Simulation summary

the scandium nickel phosphide ScNi4P3 [#123] was studied in r2SCAN, where its absorption cross section per particle volume (C_abs/V) for a small sphere immersed in water, 400 to 700 nm equals 16 μm²/μm³ and its absorption cross section per particle volume (C_abs/V) for a small sphere immersed in water, 700 to 1350 nm equals 8.4 μm²/μm³. Hf4BiAsP2 [P-6m2] was studied in PBEsol + spin-orbit coupling, where its phonon cutoff energy equals 50 meV. Ti4NO(100) surface [#109] (film thickness 10.4 Å) was studied in PBEsol, where its specific surface energy equals 2.53 J m-2. ω-iron was studied in r2SCAN, where its position of the reflectivity dip equals 740 nm and its reflectance at the dip minimum equals 52 %. the barium yttrium silver telluride BaYAgTe3 [#63] (at a temperature of 300 K) was studied in r2SCAN+rVV10, where its cubic anharmonicity of the forces at classical thermal amplitudes as a percentage of the harmonic term equals 22, its four-phonon scattering as a percentage of all scattering of heat-carrying phonons equals 12 and its wave-like tunneling share of κ_L in percent equals 8. Within PET-MAD-S 1.6 (machine-learned potential), Ta5W4 intermetallic [#164] is found to have a mean atomic volume of 17.0 A^3/atom. Within r2SCAN+U, the potassium magnesium plutonium chloride K3Mg2PuCl9 [#164] is found to have a VBM offset between the two spin channels of 4.72 eV and an opposite-spin conduction band edge above the CBM of 0.20 eV. Within r2SCAN, Zr2Pd2InBi intermetallic [#122] (at a temperature of 600 K) is found to have a κ_L ∥ a (within one 100 nm grain) of 2.3 W/(m K), a b-axis κ_ph within one 100 nm crystallite of 2.3 W/(m K) and an intragrain lattice thermal conductivity along c for a grain size of 100 nm of 2.2 W/(m K). Within PBEsol, ordered Mo0.5W0.5Al3 [#12] is found to have a calculated band gap of 0.00 eV. the gadolinium copper oxide GdCuO3 [#167] was studied in r2SCAN, where its average spin moment per Gd atom including induced moments equals 6.99 Bohr magnetons and its average spin moment per Cu atom including induced moments equals 1.07 Bohr magnetons. AgCuIn2Te4 [I-42m] was studied in r2SCAN, where its softest optical mode frequency at q = 0 (negative if unstable) equals 37.42 cm-1, its direction-averaged lattice contribution to the thermal conductivity at 300 K equals 3.370 W/(m K), its lattice thermal conductivity perpendicular to the c axis at 300 K equals 3.441 W/(m K), its c-axis κ_lat at 300 K equals 3.228 W/(m K) and its orientation-averaged phonon thermal conductivity at 300 K for isotopically pure material equals 3.389 W/(m K). Within r2SCAN, La2Pd6BAs [#166] is found to have a minimum palladium–boron bond distance d_min of 2.08 Å, a minimum palladium–arsenic bond distance d_min of 2.59 Å and a minimum lanthanum–palladium bond distance d_min of 3.01 Å. the BaF2(110) [Fm-3m]/ZrO2(110) [Pca21] interface, coincidence cell 2 was studied in r2SCAN+rVV10, where its interfacial work of separation equals 1.19 J m-2, its shortest interfacial contact distance equals 2.12 Å and its interface dipole equals -1.70 eV. TiIrAl intermetallic [#189] was studied in r2SCAN, where its modulus of rigidity (G) equals 90.8 GPa, its elastic modulus equals 236 GPa, its Poisson's ratio σ equals 0.30, its ρ equals 9.80 g/cm³, its K equals 193 GPa and its elastic anisotropy index Aᵁ equals 0.12. A neutral nitrogen-site vacancy (V_N) in ordered In0.25Al0.75N [#8] (under N-rich growth conditions, 2a site at x = 0.42, y = 0, z = 0.73) was studied in r2SCAN, where its ΔE_f without atomic relaxation equals 3.77 eV. Within PBEsol + spin-orbit coupling, La5BiTe4 [I4/mmm] is found to have an ω_p (E ∥ a) of 4.3 eV and a ħω_p,c of 3.8 eV.